{"formula": "NiPd3Te8", "sg": "C2/m", "xc": "r²SCAN+rVV10", "mean Bader charge (Ni) [e]": 0.10, "mean Bader charge (Pd) [e]": -0.17, "mean Bader charge (Te) [e]": 0.05}
{"formula": "KCrVCl6", "sg": "P-31c, trigonal", "xc": "r²SCAN+U+rVV10", "mean Bader charge (K) [e]": 0.88, "mean Bader charge (Cr) [e]": 1.66, "mean Bader charge (V) [e]": 1.47, "mean Bader charge (Cl) [e]": -0.67}
{"formula": "HgSnTeO6", "sg": "P-31c, trigonal", "xc": "r²SCAN", "mean Bader charge (Hg) [e]": 1.25, "mean Bader charge (Sn) [e]": 2.58, "mean Bader charge (Te) [e]": 3.39, "mean Bader charge (O) [e]": -1.20}
{"formula": "GdNiC2", "sg": "Amm2, orthorhombic", "xc": "r²SCAN", "mean Bader charge (Gd) [e]": 1.74, "mean Bader charge (Ni) [e]": 0.11, "mean Bader charge (C) [e]": -0.93}